1. Mg2Si2P3Sb in C2: PET-OMat-S (machine-learned potential) cell volume V 371.7 Å³, number of formula units Z 2, volume per atom 23.23 Å³
2. Ta3TiV6W2 in R3m: HSE12s volume of the unit cell (hexagonal axes, 36 atoms) 547.3 Å³
3. Si2CGe in P63mc: GFN1-xTB (tight binding) volume of the unit cell (8 atoms) 132.9 Å³
4. EuAgSeF in P4/nmm: r²SCAN volume of the unit cell 157.7 Å³, number of atoms in the cell 8
5. Ba3AgSi5 in P-62m: r²SCAN volume of the unit cell (9 atoms) 234.7 Å³, volume per atom 26.08 Å³
6. PrPa2O6 in P-3m1: r²SCAN unit-cell volume 125.3 Å³, number of formula units Z 1
7. cristobalite-like germanium(IV) selenide in I-42d: GGA-PBEsol unit-cell volume (12 atoms) 322.4 Å³
8. L12 CuNi3: MACE-MPA-0 (machine-learned potential) unit cell volume 44.75 Å³, number of formula units Z 1
9. Sc2CoMoO6 in C2/m: SevenNet-l3i5 (machine-learned potential) volume of the conventional unit cell (20 atoms) 247.3 Å³
10. SrPb3S4 in Pm-3m: r²SCAN+rVV10 cell volume (8 atoms) 211.6 Å³
11. thorium nitride chloride in P4/nmm: r²SCAN+rVV10 cell volume 115.4 Å³, number of formula units Z 2
12. CrSnO4 in I-4m2: r²SCAN unit cell volume (12 atoms) 145.0 Å³
13. CoAl2Se4 in P-42_1m: r²SCAN+rVV10 unit-cell volume (14 atoms) 326.3 Å³
14. Nb6BiSb in Pm-3: r²SCAN unit-cell volume (Z = 1) 150.4 Å³, volume per atom 18.80 Å³
15. BaCa2La3Ge3Sn3 in C2: SevenNet-0 (machine-learned potential) unit cell volume 730.6 Å³, number of atoms in the cell 24
16. Fr3YF7 in Cm: r²SCAN conventional cell volume (22 atoms) 525.1 Å³
17. W5AlN6 in P3m1: PET-OMat-S (machine-learned potential) unit cell volume 140.3 Å³, number of atoms in the cell 12, volume per atom 11.69 Å³
18. Au2CuIn3Sn6 in Cm: MACE-MPA-0 (machine-learned potential) volume of the conventional unit cell (24 atoms) 630.6 Å³
19. Sc2ZnAl3 in R-3m: GGA-PBEsol volume of the unit cell (hexagonal axes, Z = 3) 311.6 Å³
20. Sn5CGe4 in I-4: PET-MAD-S 1.6 (machine-learned potential) cell volume V (20 atoms) 514.4 Å³
21. YPd6Sb in P4/mmm: MACE-MPA-0 (machine-learned potential) conventional cell volume 137.4 Å³, number of atoms in the cell 8
22. NaCeNiSe3 in P2_1/m: r²SCAN+rVV10 cell volume V 305.8 Å³, number of formula units Z 2
23. SrRuSi in P4/nmm: r²SCAN unit-cell volume (6 atoms) 153.1 Å³
24. MgHfAl in P-31m: r²SCAN unit-cell volume 712.4 Å³, number of atoms in the cell 36